First-principles data

tetragonal Ga4NiCo3Ge4 (I-42m, No. 121) by GGA-PBEsol (remark: not the ground state) -> unit cell volume 336.9 Å³, number of formula units Z 2, volume per atom 14.04 Å³
tetragonal ZnSe (zinc(II) selenide) (P4/nmm, No. 129) by PBE+D3(BJ) -> unit cell volume 85.55 Å³, number of atoms in the cell 4